First-principles data

Compound & Symmetry & Functional & Remark & Result \\
\hline
Hg4STe3 & P3m1 & Hartree-Fock & - & volume of the unit cell 282.8 Å³; number of formula units Z 1 \\
In7GaAl2P8Sb2 & Pm & GGA-PBEsol & - & volume of the unit cell 509.1 Å³; number of formula units Z 1 \\
aluminum arsenite & Pnma, no. 62 & HSE06 & - & volume of the unit cell 195.8 Å³; number of formula units Z 4 \\
Pt7Pd2Te8 & R3m, no. 160 & r2SCAN+rVV10 & - & volume of the unit cell (hexagonal axes, 51 atoms) 1142 Å³; volume per atom 22.39 Å³ \\
Nb2Ca4O9 & P-3c1, no. 165 & r²SCAN & - & volume of the unit cell (Z = 2) 403.2 Å³; volume per atom 13.44 Å³ \\
AlAu4U & F-43m, no. 216 & HISS & - & volume of the unit cell 480.5 Å³; number of formula units Z 4 \\
RuCa3O & Pm-3m, no. 221 & r²SCAN & - & volume of the unit cell 102.7 Å³; number of formula units Z 1 \\
Ag2B & P63/mmc, no. 194 & AM05 & - & volume of the unit cell (6 atoms) 82.71 Å³; volume per atom 13.79 Å³ \\
silicon phosphide & P63/mmc, no. 194 & r2SCAN+rVV10 & - & volume of the unit cell 164.2 Å³; number of atoms in the cell 8 \\
AlRhRuSc & Pmmm, no. 47 & r²SCAN & - & volume of the unit cell 58.88 Å³; number of atoms in the cell 4 \\
PdPtHf4 & P4/mmm, no. 123 & HISS & - & volume of the unit cell 116.8 Å³; number of formula units Z 1 \\
VLaSrO4 & Cc, no. 9 & r2SCAN+U & - & volume of the unit cell 380.2 Å³; number of formula units Z 4 \\
HfMgB4 & Immm, no. 71 & r²SCAN & - & volume of the unit cell 117.4 Å³; number of atoms in the cell 12 \\
NiReP & P-62m, no. 189 & r²SCAN & - & volume of the unit cell 106.0 Å³; number of atoms in the cell 9; volume per atom 11.78 Å³ \\
UFeS3 & Cmcm & GGA-PBEsol & - & volume of the unit cell (20 atoms) 316.5 Å³ \\
CuSi2P3 & Cc, no. 9 & HSE06 & - & volume of the unit cell 430.6 Å³; number of formula units Z 4 \\
Hg3Gd & P63/mmc, no. 194 & r²SCAN & - & volume of the unit cell 190.6 Å³; number of formula units Z 2 \\
HfGe2SiO8 & Pmmn & r²SCAN & - & volume of the unit cell (24 atoms) 234.0 Å³ \\
AlCo3Ti2 & P4/mmm, no. 123 & AM05 & - & volume of the unit cell (Z = 1) 73.34 Å³ \\
α-lead fluoride & Pnma, no. 62 & HSE06 & - & volume of the unit cell (12 atoms) 199.3 Å³ \\
Ti5Te4 & I4/m, no. 87 & r²SCAN & - & volume of the unit cell (Z = 2) 417.1 Å³; volume per atom 23.17 Å³ \\
CdHg3Se4 & R3m, no. 160 & r2SCAN+D3(BJ)-ATM & - & volume of the unit cell (hexagonal axes) 696.2 Å³; number of formula units Z 3 \\
MgCa2O3 & P-3m1, no. 164 & HSE06 & - & volume of the unit cell (6 atoms) 73.92 Å³ \\
Mn2CaB6 & Immm, no. 71 & GGA-PBE & - & volume of the unit cell (Z = 2) 163.3 Å³ \\
NbTiZrScC4 & Imma, no. 74 & r²SCAN & - & volume of the unit cell (32 atoms) 374.1 Å³ \\
Zr7Se12 & P-31m & rev-vdW-DF2 & - & volume of the unit cell (19 atoms) 456.6 Å³ \\
BaCdSnP2 & R-3m & r2SCANh & - & volume of the unit cell (hexagonal axes, 30 atoms) 803.1 Å³; volume per atom 26.77 Å³ \\
ZnPt2Mg & I4/mmm, no. 139 & r²SCAN & - & volume of the unit cell 117.8 Å³; number of formula units Z 2; volume per atom 14.73 Å³ \\
CuAg2PTe4 & I-4, no. 82 & HSEsol & - & volume of the unit cell (Z = 2) 444.2 Å³ \\
WPtSn2S3Se5 & Pm, no. 6 & r2SCAN+rVV10 & doubtful: it relaxed to a cell whose proportions differ from the given one's by over 8% & volume of the unit cell (12 atoms) 281.7 Å³ \\
W8MoTa & P-1, no. 2 & PET-MAD-S 1.6 (machine-learned potential) & - & volume of the unit cell 160.9 Å³; number of formula units Z 1; volume per atom 16.09 Å³ \\
NbInCa2O6 & P21/c, no. 14 & PBE+D3 & - & volume of the unit cell (20 atoms) 251.0 Å³; volume per atom 12.55 Å³ \\